{"compound": "HfZrNbN3", "space_group": "P3m1", "method": "PET-OMat-S (machine-learned potential)", "minimum optical phonon frequency ω_min at the Γ point (imaginary modes negative) [cm-1]": 113.9}
{"compound": "YGa2N3", "space_group": "Immm", "method": "DFT-PBEsol", "minimum optical phonon frequency ω_min at the Γ point (imaginary modes negative) [cm-1]": -253.4}
{"compound": "PtAgNiAl", "space_group": "Pmmm", "method": "PET-OMat-S (machine-learned potential)", "minimum optical phonon frequency ω_min at the Γ point (imaginary modes negative) [cm-1]": 83.44}
{"compound": "2H-copper scandium oxide", "space_group": "P6_3/mmc", "method": "DFT-PBEsol", "minimum optical phonon frequency ω_min at the Γ point (imaginary modes negative) [cm-1]": 51.81, "one-third of the trace of the high-frequency dielectric tensor": 6.048, "long-wavelength refractive index n∞ averaged over polarisation directions": 2.459, "linear birefringence (e-ray index minus o-ray index)": -0.163}
{"compound": "MgZnO2", "space_group": "P3m1", "system": "-3% (10-10) biaxial strain, out-of-plane dimension fixed", "method": "DFT-PBEsol", "minimum optical phonon frequency ω_min at the Γ point (imaginary modes negative) [cm-1]": 86.55, "one-third of the trace of the high-frequency dielectric tensor": 4.032, "long-wavelength refractive index n∞ averaged over polarisation directions": 2.008}
{"compound": "Be (beryllium)", "space_group": "P6_3/mmc", "system": "at a pressure of 5 GPa", "method": "PBE+D3", "minimum optical phonon frequency ω_min at the Γ point (imaginary modes negative) [cm-1]": 494.6}
{"compound": "AuAg2In", "space_group": "P-6m2", "method": "PET-OMat-S (machine-learned potential)", "minimum optical phonon frequency ω_min at the Γ point (imaginary modes negative) [cm-1]": 50.85}
{"compound": "RuCuAl", "space_group": "F-43m", "method": "DFT (LDA)", "minimum optical phonon frequency ω_min at the Γ point (imaginary modes negative) [cm-1]": 228.7}
{"compound": "YGaN2", "space_group": "P-4m2", "method": "DFT-PBE", "minimum optical phonon frequency ω_min at the Γ point (imaginary modes negative) [cm-1]": 160.0, "one-third of the trace of the high-frequency dielectric tensor": 7.132, "long-wavelength refractive index n∞ averaged over polarisation directions": 2.671}
{"compound": "2H delafossite silver indium oxide", "method": "DFT-PBEsol", "minimum optical phonon frequency ω_min at the Γ point (imaginary modes negative) [cm-1]": 28.86, "lattice thermal conductivity (κxx + κyy + κzz)/3 at 300 K [W/m-K]": 17.68, "κ_lat ⊥ c at 300 K [W/m-K]": 15.47, "c-axis component of the lattice thermal conductivity tensor at 300 K [W/m-K]": 22.10, "Tr(κL)/3 at 300 K with zero isotopic mass variance [W/m-K]": 17.75}
{"compound": "C (carbon)", "space_group": "Fd-3m", "system": "-1% isotropic strain within the (001) plane", "method": "DFT-PBEsol", "minimum optical phonon frequency ω_min at the Γ point (imaginary modes negative) [cm-1]": 1324, "one-third of the trace of the high-frequency dielectric tensor": 5.849, "lattice thermal conductivity (κxx + κyy + κzz)/3 at 300 K [W/m-K]": 2564, "κ_lat ⊥ c at 300 K [W/m-K]": 2550, "c-axis component of the lattice thermal conductivity tensor at 300 K [W/m-K]": 2592, "Tr(κL)/3 at 300 K with zero isotopic mass variance [W/m-K]": 3507, "experiment": "unstrained C (diamond, Fd-3m): electronic permittivity 5.66 (square of optical refractive index), thermal conductivity 2000 W/(m K) (type I), thermal conductivity 2000 W/(m K), thermal conductivity 2100 W/(m K) (typical value)"}
{"compound": "MoAg", "space_group": "Pmma", "method": "DFT-PBEsol", "minimum optical phonon frequency ω_min at the Γ point (imaginary modes negative) [cm-1]": -106.8}